Q: What does r2SCAN+SOC give for holes in LaCuW2O8 in P-1 (remark: The undoped crystal's own electrons and holes change the coefficient by 10 μV/K or more up to 10¹⁸ per cm³ at 900 K, and the second set's often at heavier doping and lower temperature too. Those values hang on the gap, and on giving electrons and holes the same relaxation time. r2SCAN usually makes a gap too narrow. HSE06 gives these bands a gap of 2.63 eV)?
A: The highest power factor over relaxation time (300 K) is 7.1 ×10¹⁰ W/(m K² s), the highest power factor over relaxation time (600 K) is 8.8 ×10¹⁰ W/(m K² s) and the highest power factor over relaxation time (900 K) is 7.8 ×10¹⁰ W/(m K² s).

Q: What does r2SCAN+SOC give for electrons as charge carriers in CuInSiTe4 in I-4, tetragonal (remark: The undoped crystal's own electrons and holes change the coefficient by 10 μV/K or more up to 10¹⁸ per cm³ at 900 K, and the second set's often at heavier doping and lower temperature too. Those values hang on the gap, and on giving electrons and holes the same relaxation time. r2SCAN usually makes a gap too narrow. HSE06 gives these bands a gap of 1.51 eV)?
A: The highest power factor over relaxation time (300 K) is 12 ×10¹⁰ W/(m K² s), the highest power factor over relaxation time (600 K) is 36 ×10¹⁰ W/(m K² s) and the highest power factor over relaxation time (900 K) is 59 ×10¹⁰ W/(m K² s).

Q: What does HSE06+SOC give for electrons as charge carriers in Cu2WTe4 in I-42m, tetragonal?
A: The highest power factor over relaxation time (300 K) is 17 ×10¹⁰ W/(m K² s), the highest power factor over relaxation time (600 K) is 37 ×10¹⁰ W/(m K² s) and the highest power factor over relaxation time (900 K) is 48 ×10¹⁰ W/(m K² s).

Task: estimate the HSE06+SOC result for electrons as charge carriers in CaMgP2O7 in P-1, triclinic.
Answer: highest power factor over relaxation time (300 K) 2.9 ×10¹⁰ W/(m K² s), highest power factor over relaxation time (600 K) 8.1 ×10¹⁰ W/(m K² s) and highest power factor over relaxation time (900 K) 14 ×10¹⁰ W/(m K² s)

Task: estimate the r2SCAN+SOC result for holes in LiPN2 in I-42d, tetragonal.
Answer: highest power factor over relaxation time (300 K) 22 ×10¹⁰ W/(m K² s), highest power factor over relaxation time (600 K) 56 ×10¹⁰ W/(m K² s) and highest power factor over relaxation time (900 K) 71 ×10¹⁰ W/(m K² s)

Task: estimate the HSE06+SOC result for holes in Tl2AlF5 in Cmcm, orthorhombic.
Answer: highest power factor over relaxation time (300 K) 6.4 ×10¹⁰ W/(m K² s), highest power factor over relaxation time (600 K) 17 ×10¹⁰ W/(m K² s) and highest power factor over relaxation time (900 K) 26 ×10¹⁰ W/(m K² s)

Q: What does HSE06+SOC give for electrons as charge carriers in fluorite-type BaCl2?
A: The highest power factor over relaxation time (300 K) is 14 ×10¹⁰ W/(m K² s), the highest power factor over relaxation time (600 K) is 36 ×10¹⁰ W/(m K² s) and the highest power factor over relaxation time (900 K) is 55 ×10¹⁰ W/(m K² s).

Q: What does r2SCAN+SOC give for electrons as charge carriers in Gd2S3-type Y2O3 in Pnma, orthorhombic?
A: The highest power factor over relaxation time (300 K) is 3.5 ×10¹⁰ W/(m K² s), the highest power factor over relaxation time (600 K) is 9.6 ×10¹⁰ W/(m K² s) and the highest power factor over relaxation time (900 K) is 16 ×10¹⁰ W/(m K² s).